tungsten sulfide selenide (WSeS) [P-3m1], Nb dopant on a W site by r2SCAN+rVV10 with HSE06 band edges → transition level above valence band (0/-1) 0.10 eV, transition level below conduction band (0/-1) 1.29 eV
alpha-LaS2 [P21/c] by HSE06 + spin-orbit coupling → undoped conductivity over relaxation time (900 K) 0.0022 ×10¹⁸ per Ω m s
Sc2Os3Co [R-3m] by DFT (PBEsol) → magnetic moment 0.06 μB/atom
Ba2PmSbO6 [Fm-3m] by r2SCAN meta-GGA → volume 15.7 Å³/atom